DFT results

Within HSE06+D3(BJ), HfZr3STe7 [P3m1] (+1.6% (0001) biaxial strain) is found to have an average DOS within approximately ±0.4 eV of the Fermi level of 0.132 states/eV per atom.
Within r²SCAN+rVV10, InAlSb2(001) [P-4m2] (terminated by a half layer of In over Sb) is found to have an unoccupied surface-state depth (E_c − E_ss) of 0.37 eV and a mean in-plane tensile surface stress of 0.5 N/m.
Within DFT (r2SCAN), SrPtSn2 [Immm] is found to have a density of states at the Fermi level with spin-orbit coupling of 0.36 per eV per atom.
Cr3Au [Cmmm] was studied in DFT (r2SCAN) (remark: not the ground state; doubtful), where its average volume per atom equals 13.0 Å³/atom.
Within DFT (r2SCAN), TaNiB [Pnma] is found to have a volumetric mass density of 12.79 g cm⁻³, a formation energy ΔE_cp relative to the most competing phases of -29 meV atom⁻¹, a cohesive energy of 6.94 eV/atom and a density of states at the Fermi level of 0.08 per eV per atom.
Within DFT (r2SCAN), Hf2Zn [I4/mmm] is found to have a slope of ω(P) for the highest-energy phonon of 2.6 cm-1/GPa, a −∂ln ν/∂ln V for the topmost phonon mode of 1.90, a minimum mode Grüneisen parameter γ_min (ω ≥ 50 cm-1) of 0.9 and a modulus of volume elasticity of 118 GPa.
Within DFT (r2SCAN), Y5In2As [I4/mcm] is found to have an electronic density of states at the Fermi level N(E_F) of 0.62 per eV per atom.
Within DFT (r2SCAN), LaYGa6 [P-6m2] is found to have a hyperbolic bandwidth of 0.00 eV and a mean interband ε″ (800–2500 nm) of 41.
Within r²SCAN+SOC, KMnSbI6 [P312] is found to have a magnetic anisotropy energy density of 0.020 MJ/m³ and an E_MAE of 0.047 meV per magnetic atom.
Within r²SCAN+rVV10, CsDy(C2O4)(SO4)·H2O [P21/c] is found to have a stiffness coefficient c11 of 62.8 GPa, a stiffness coefficient c12 of 24.3 GPa, a stiffness coefficient c13 of 29.6 GPa, a stiffness coefficient c22 of 92.9 GPa, a stiffness coefficient c23 of 28.0 GPa and a stiffness coefficient c33 of 61.5 GPa.
RbPaTe2Cl [P21/m] was studied in r²SCAN+rVV10, where its occupied Te 5s band centre relative to the VBM equals -10.64 eV, its 5p orbital population per Te atom (occupied states) equals 4.5, its occupied Te 5p band centre relative to the VBM equals -2.23 eV, its 3p orbital population per Cl atom (occupied states) equals 5.4 and its occupied Cl 3p band centre relative to the VBM equals -4.36 eV.
chalcopyrite silver thioaluminate was studied in hybrid DFT (HSE06), where its bulk modulus K equals 67 GPa.
Se on Sn's site in Mg4SnSe6 [Cc] was studied in r²SCAN+rVV10 with HSE06 band edges, where its ZPL energy for electron capture by the +2 charge state equals 1.44 eV, its lattice relaxation energy for electron capture by the +2 charge state equals 0.58 eV, its mean phonon energy of the q → q − 1 electron-capture transition with q = +2 equals 17 meV, its classical energy barrier to non-radiative electron capture by the defect in charge state +2 equals 0.32 eV, its PL band maximum ħω_max for radiative capture of a CBM electron in charge state +2 equals 0.86 eV and its PL band width W(300 K) for electron capture by the +2 state equals 0.42 eV.
Be2AlGe2N5 [C2221] was studied in DFT (r2SCAN), where its computed band gap E_g equals 3.77 eV.
The (110) surface of Ti3P [P42/n] (ending in 2 Ti over TiP) was studied in DFT (r2SCAN), where its mean in-plane tensile surface stress equals 0.4 N/m.
Within hybrid DFT (HSE06), Co3Pt5(110) [P4/mmm] (5.7 Å thick layer) is found to have an electron work function of 5.07 eV.
sodium tribromide [Pnma] was studied in r²SCAN+rVV10, where its distance to the convex hull equals 57 meV atom⁻¹, its cohesive energy equals 2.24 eV/atom and its volumetric mass density equals 3.48 g cm⁻³.
Ag3InGa2Te6 [I-4] was studied in HSE06+D3, where its enthalpy of formation equals -0.30 eV/atom.
The neutral Pb vacancy (V_{Pb}) (site 2 of 2) in Pb3CdSeTe3 [Pmmm] (32-atom host supercell, chemical potentials taken from the elemental phases) was studied in DFT-LDA (remark: doubtful: it includes the strain energy of another functional's geometry), where its formation energy equals 2.22 eV.
ZnSiPSb [Cc] (biaxially strained by +1.5% in the (001) plane, cell otherwise fixed) was studied in DFT (r2SCAN) (remark: doubtful), where its static ε_r equals 14.0.
BaAuGa2 [R-3m] was studied in DFT (r2SCAN), where its Ba 5d projected DOS at the Fermi level (states/eV per Ba atom) equals 0.79, its Au 5d projected DOS at the Fermi level (states/eV per Au atom) equals 0.14, its Ga 4s projected DOS at the Fermi level (states/eV per Ga atom) equals 0.070 and its Ga 4p projected DOS at the Fermi level (states/eV per Ga atom) equals 0.72.
Within DFT (r2SCAN), Nb3P2 [P4/m] is found to have a bulk modulus K of 198 GPa.
A complex of a F atom occupying a C lattice site and a Si-on-C antisite defect (F_{C}–Si_{C}) in 4H-carborundum [P63mc] was studied in hybrid DFT (HSE06), where its net spin magnetic moment m_s at defect charge +3 equals 0 μ_B, its net spin magnetic moment m_s at defect charge +1 equals 0 μ_B, its net spin magnetic moment m_s at defect charge 0 equals 1 μ_B and its net spin magnetic moment m_s at defect charge -1 equals 0 μ_B.
Within TASK, SrIrRhO6 [P312] is found to have an average DOS within approximately ±0.4 eV of the Fermi level of 0.519 states/eV per atom, a spin polarisation in the vicinity of the Fermi level of 25.54 % and a largest on-site spin moment of 0.998 μ_B.